DFT results

With r²SCAN+rVV10, we obtain for SrCa2Br6 (space group C2/m) an unsigned quadrupole coupling constant (QCC) of Ca of 0.979 MHz and a max. NQR freq. (Ca) of 0.210 MHz.
With r²SCAN, we obtain for Ba2SrMoO6 (space group C2/m) an unsigned quadrupole coupling constant (QCC) of Sr of 20.5 MHz, a max. NQR freq. (Sr) of 3.34 MHz, an electric field gradient V_zz at Mo of 0.82 ×10²¹ V/m², an EFG asymmetry parameter η at the Mo site of 0.78, an unsigned quadrupole coupling constant (QCC) of Mo of 0.434 MHz and a max. NQR freq. (Mo) of 0.119 MHz.
Calculations on Ba3InSb2O9 (space group P-3m1) with r²SCAN yield an unsigned quadrupole coupling constant (QCC) of Sb of 13.9 MHz and a max. NQR freq. (Sb) of 4.16 MHz.
Calculations on CaCoP (space group P213) with r²SCAN yield an unsigned quadrupole coupling constant (QCC) of Co of 6.33 MHz, a max. NQR freq. (Co) of 1.36 MHz, an electric field gradient V_zz at P of 3.38 ×10²¹ V/m² and an EFG asymmetry parameter η at the P site of 0.00.
With r²SCAN, we obtain for Cr2MnIrN (space group Pmm2) an unsigned quadrupole coupling constant (QCC) of N of 0.715 MHz and a max. NQR freq. (N) of 0.701 MHz.
Calculations on C19H14N4OS (space group P-1) with r²SCAN+rVV10 yield an unsigned quadrupole coupling constant (QCC) of S of 37.8 MHz and a max. NQR freq. (S) of 20.9 MHz.
Calculations on La2Ir4CuAs3 (space group P-4m2) with r²SCAN yield an unsigned quadrupole coupling constant (QCC) of Cu of 2.82 MHz and a max. NQR freq. (Cu) of 1.41 MHz.
With r²SCAN, we obtain for LaZr2Rh2 (space group I4/mmm) an unsigned quadrupole coupling constant (QCC) of Zr of 40.5 MHz, a max. NQR freq. (Zr) of 12.2 MHz, an electric field gradient V_zz at Rh of -8.65 ×10²¹ V/m² and an EFG asymmetry parameter η at the Rh site of 0.00.
With r²SCAN+U, we obtain for CoGaCrO4 (space group P4122) an unsigned quadrupole coupling constant (QCC) of Ga of 7.55 MHz, a max. NQR freq. (Ga) of 4.29 MHz, an electric field gradient V_zz at Cr of 0.66 ×10²¹ V/m², an EFG asymmetry parameter η at the Cr site of 0.27, an unsigned quadrupole coupling constant (QCC) of Cr of 2.38 MHz and a max. NQR freq. (Cr) of 1.20 MHz.
Calculations on Ca2CoNbO6 (space group P21/m) with r²SCAN+U yield an unsigned quadrupole coupling constant (QCC) of Nb of 38.6 MHz and a max. NQR freq. (Nb) of 6.42 MHz.
Calculations on C10H10N2NaO4ReS2 (space group P-1) with r²SCAN+rVV10 yield an unsigned quadrupole coupling constant (QCC) of Re of 2857 MHz and a max. NQR freq. (Re) of 855 MHz.
Calculations on NaSmS2 (space group R-3m) with r²SCAN yield an unsigned quadrupole coupling constant (QCC) of S of 0.058 MHz and a max. NQR freq. (S) of 0.029 MHz.